Simulation summary

r2SCAN+rVV10 with HSE06 band edges run on orthorhombic SnWO4(010)/cubic GaP(110) stack finished: valence band offset (SnWO4 relative to GaP) = -0.36 eV, conduction band offset (SnWO4 relative to GaP) = -0.80 eV
PBEsol run on SrTiN2 (space group R-3m) finished: V/N = 12.5 Å³/atom
r2SCAN run on Sr2Pb (space group Pnma) (remark: without LO-TO splitting) finished: maximum zone-center phonon frequency (no LO-TO splitting) = 133 cm⁻¹
r2SCAN run on La3Zn11 (space group Immm) (remark: metallic, and in good metals electrons carry most of the heat) finished: bulk modulus divided by modulus of rigidity = 2.25, longitudinal speed of sound = 4.02 km/s, transverse elastic wave velocity v_t = 2.13 km/s, average acoustic velocity = 2.38 km/s, characteristic Debye temperature Θ = 264 K, κ_min = 0.64 W m-1 K-1
r2SCAN run on Sc2Zn3Al3 (space group Pm) finished: volume-specific absorption cross-section σ_abs/V of a small sphere in H₂O (400–700 nm) = 16 μm²/μm³, volume-specific absorption cross-section σ_abs/V of a small sphere in H₂O (700–1350 nm) = 4.6 μm²/μm³
PET-OMAD-S (machine-learned potential) run on TiAlN2 (space group P4/mmm) finished: incompressibility = 227 GPa
LDA run on CaP4 (010) (space group P2_1/c), thickness t = 10.3 Å finished: calculated electronic band gap = 0.80 eV
r2SCAN+rVV10 run on MgZnSn2As4 (space group I-4), temperature: 300 K finished: κ_lat (a axis) = 12 W m-1 K-1, κ_L along b = 12 W m-1 K-1, lattice thermal conductivity along [001] = 12 W m-1 K-1
r2SCAN+rVV10 run on RbYHgS3 (space group Cmcm) finished: formation energy per atom = -1.50 eV/atom
r2SCAN run on Gd2WO6 (space group P2_12_12_1) finished: incompressibility = 142 GPa
MACE-MPA-0 (machine-learned potential) run on TiNbAl6 (space group Cmmm) finished: incompressibility = 142 GPa
r2SCAN run on LaPd2Pt3 (space group P6/mmm), Li in an interstitial position (Li(i)) finished: interstitial lithium binding energy = 0.06 eV, voltage on addition of one Li atom = 0.06 V, excess volume of the cell with one added Li atom over the pristine cell = 6.7 Å^3, net cell magnetic moment change ΔM for one added Li atom = 0.00 μB
r2SCAN run on Zr8Nb7PdC16 (space group P-1) finished: incompressibility = 262 GPa
r2SCAN run on Sr2Mn2O4Se (space group Pnma) finished: average self-force constant of Sr = 108 N/m, average self-force constant of Mn = 317 N/m, average self-force constant of O = 199 N/m, average self-force constant of Se = 60 N/m
r2SCAN run on D0a NbPt3 finished: N(E_F) = 0.56 per eV per atom
r2SCAN+rVV10 run on NaNbCl6 (space group P2_1/c) finished: calculated minimum direct band gap = 2.54 eV
r2SCAN run on RhIr2 (space group Immm) finished: real part ε_1 of the complex permittivity for 633 nm light = -28, imaginary permittivity ε″ at 633 nm = 40
HSE06 run on AgAlSiO4 (space group I-4) finished: calculated minimum direct band gap = 4.58 eV, calculated band gap with SOC = 3.99 eV
MACE-MPA-0 (machine-learned potential) run on YScN2 (space group C2/m), -4.5% uniaxial strain along [010] finished: total energy per atom referenced to zero strain = 30.54 meV/atom, σ_uniaxial (tensile > 0) = -16.64 GPa
r2SCAN+U run on Ba2CaBi2CuF14 (space group C2/c) finished: closest Cu–F contact distance = 1.89 angstrom, closest Bi–F contact distance = 2.18 angstrom, closest Ca–F contact distance = 2.23 angstrom, closest Ba–F contact distance = 2.59 angstrom
LDA run on Cd4SeS2Te (space group Pm) finished: harmonic mean of the directional hole effective masses = 0.180 m_0, E_mix (ref. Cd4Se3Te and Cd4S3Te, both Pm) = -2.814 meV/atom
r2SCAN run on Y2GaAl2 (space group C2/m) finished: incompressibility = 75 GPa
r2SCAN+rVV10 with HSE06 band edges run on InGeSe (space group R-3m), F-on-Se substitution (F(Se)), at the allowed chemical potentials that minimize its formation energy finished: ΔE_f(q = +1) with the Fermi energy at the VBM = 0.64 eV, ΔE_f(q = -1) with the Fermi energy at the VBM = 1.76 eV
r2SCAN run on HfRh2Zn (space group Pmmm) finished: formation energy per atom = -0.85 eV/atom